Calculated properties

Formula; Space group; Functional; Result
Sc2FeSi2; C2/m; r2SCAN; "average QTAIM charge of Sc 1.52 e; average QTAIM charge of Fe -0.59 e; average QTAIM charge of Si -1.23 e"
Pt2Zn3Sn2; P63/mmc; r2SCAN; "average QTAIM charge of Pt -1.30 e; average QTAIM charge of Zn 0.42 e; average QTAIM charge of Sn 0.68 e"
K3TlCu2F9; C2; r2SCAN+U; "average QTAIM charge of K 0.90 e; average QTAIM charge of Tl 1.41 e; average QTAIM charge of Cu 1.41 e; average QTAIM charge of F -0.77 e"
monoclinic Ag2CuMnO4; P2/m; r2SCAN+U; "average QTAIM charge of Ag 0.54 e; average QTAIM charge of Cu 1.26 e; average QTAIM charge of Mn 1.99 e; average QTAIM charge of O -1.08 e"
BaSrCaMoO6; F-43m; r2SCAN; "average QTAIM charge of Ba 1.60 e; average QTAIM charge of Sr 1.67 e; average QTAIM charge of Ca 1.55 e; average QTAIM charge of Mo 2.90 e; average QTAIM charge of O -1.29 e"
orthorhombic Y3PtSn2; Pnma; r2SCAN; "average QTAIM charge of Y 1.62 e; average QTAIM charge of Pt -1.92 e; average QTAIM charge of Sn -1.48 e"
tetragonal Gd2GeMoO8; I-4; r2SCAN; "average QTAIM charge of Gd 2.25 e; average QTAIM charge of Ge 2.45 e; average QTAIM charge of Mo 2.81 e; average QTAIM charge of O -1.22 e"
cubic Ba2MgPuO6; Fm-3m; r2SCAN+U; "average QTAIM charge of Ba 1.59 e; average QTAIM charge of Mg 1.76 e; average QTAIM charge of Pu 2.60 e; average QTAIM charge of O -1.26 e"
tetragonal Y2Ni3RhSi4; P-4m2; r2SCAN; "average QTAIM charge of Y 1.73 e; average QTAIM charge of Ni -0.84 e; average QTAIM charge of Rh -1.22 e; average QTAIM charge of Si 0.06 e"
monoclinic Ba5Au2Zn5; C2/m; r2SCAN; "average QTAIM charge of Ba 1.14 e; average QTAIM charge of Au -1.23 e; average QTAIM charge of Zn -0.65 e"
orthorhombic MnRu6Al5; Cmmm; r2SCAN; "average QTAIM charge of Mn 0.73 e; average QTAIM charge of Ru -1.83 e; average QTAIM charge of Al 2.05 e"
tetragonal CaRh2Cu4; I4/mmm; r2SCAN; "average QTAIM charge of Ca 1.38 e; average QTAIM charge of Rh -0.47 e; average QTAIM charge of Cu -0.11 e"
orthorhombic Sr2MgSbAs; Cmc21; r2SCAN+rVV10; "average QTAIM charge of Sr 1.41 e; average QTAIM charge of Mg 1.53 e; average QTAIM charge of Sb -2.14 e; average QTAIM charge of As -2.20 e"
orthorhombic PbMgCdO4; Imma; r2SCAN; "average QTAIM charge of Pb 2.08 e; average QTAIM charge of Mg 1.76 e; average QTAIM charge of Cd 1.27 e; average QTAIM charge of O -1.28 e"
tetragonal La2PdZn4Ga3; P-4m2; r2SCAN; "average QTAIM charge of La 1.51 e; average QTAIM charge of Pd -0.80 e; average QTAIM charge of Zn -0.19 e; average QTAIM charge of Ga -0.48 e"
La3Rh2Ga4; C2/m; r2SCAN; "average QTAIM charge of La 1.36 e; average QTAIM charge of Rh -1.08 e; average QTAIM charge of Ga -0.48 e"
monoclinic Ag3GeI2F6; C2/m; r2SCAN; "average QTAIM charge of Ag 0.63 e; average QTAIM charge of Ge 2.78 e; average QTAIM charge of I -0.06 e; average QTAIM charge of F -0.76 e"
hexagonal La3Mg3PdIn2; P-62m; r2SCAN; "average QTAIM charge of La 1.26 e; average QTAIM charge of Mg 1.20 e; average QTAIM charge of Pd -3.02 e; average QTAIM charge of In -2.18 e"
LaYRh4; F-43m; r2SCAN; "average QTAIM charge of La 1.33 e; average QTAIM charge of Y 1.67 e; average QTAIM charge of Rh -0.75 e"
hexagonal CaInSn; P63/mmc; r2SCAN; "average QTAIM charge of Ca 1.37 e; average QTAIM charge of In -0.41 e; average QTAIM charge of Sn -0.97 e"
monoclinic Sc4PNS2; P2/m; r2SCAN; "average QTAIM charge of Sc 1.70 e; average QTAIM charge of P -1.87 e; average QTAIM charge of N -1.99 e; average QTAIM charge of S -1.47 e"
monoclinic C14H11N3O4; P21; r2SCAN+rVV10; "average QTAIM charge of C 0.28 e; average QTAIM charge of H 0.19 e; average QTAIM charge of O -0.89 e; average QTAIM charge of N -0.80 e"
trigonal ScTc2O8Cl; P-3m1; r2SCAN; "average QTAIM charge of Sc 2.22 e; average QTAIM charge of Tc 2.65 e; average QTAIM charge of O -0.86 e; average QTAIM charge of Cl -0.63 e"
cubic Y4PS3; Pm-3m; r2SCAN; "average QTAIM charge of Y 1.77 e; average QTAIM charge of P -2.05 e; average QTAIM charge of S -1.68 e"
trigonal Hf4In2CP; P-3m1; r2SCAN; "average QTAIM charge of Hf 1.52 e; average QTAIM charge of In -0.91 e; average QTAIM charge of C -2.32 e; average QTAIM charge of P -1.92 e"
cubic La4MgPd; F-43m; r2SCAN; "average QTAIM charge of La 0.65 e; average QTAIM charge of Mg -0.68 e; average QTAIM charge of Pd -1.91 e"
orthorhombic MgZr5Ni6; Immm; r2SCAN; "average QTAIM charge of Mg 1.50 e; average QTAIM charge of Zr 1.42 e; average QTAIM charge of Ni -1.43 e"
SrBiBSe4; C2/m; r2SCAN+rVV10; "average QTAIM charge of Sr 1.56 e; average QTAIM charge of Bi 1.08 e; average QTAIM charge of B 1.09 e; average QTAIM charge of Se -0.94 e"
triclinic CuNiF5; P-1; r2SCAN+U; "average QTAIM charge of Cu 1.49 e; average QTAIM charge of Ni 1.75 e; average QTAIM charge of F -0.65 e"
monoclinic Y2AgSn; P21/m; r2SCAN; "average QTAIM charge of Y 1.57 e; average QTAIM charge of Ag -1.40 e; average QTAIM charge of Sn -1.74 e"
monoclinic Bi4Ti3O12; C2/m; r2SCAN; "average QTAIM charge of Bi 1.98 e; average QTAIM charge of Ti 2.33 e; average QTAIM charge of O -1.24 e"
SrYCuTeSe2; Cmcm; r2SCAN+rVV10; "average QTAIM charge of Sr 1.51 e; average QTAIM charge of Y 1.92 e; average QTAIM charge of Cu 0.19 e; average QTAIM charge of Te -1.10 e; average QTAIM charge of Se -1.26 e"